Calculated properties

When LiRhSn4 (space group I4/mcm) is calculated with r2SCAN, the density is 7.73 g cm⁻³, the energy above the lowest-energy combination of other phases is -9 meV atom⁻¹, the atomization energy per atom is 3.67 eV per atom and the density of states at the Fermi level is 0.21 per eV per atom.
We ran r²SCAN+rVV10 on Cs2AgGaF6 (space group P-3m1) and found that its density is 5.38 g cm⁻³, its energy above the lowest-energy combination of other phases is 10 meV atom⁻¹ and its atomization energy per atom is 4.05 eV per atom.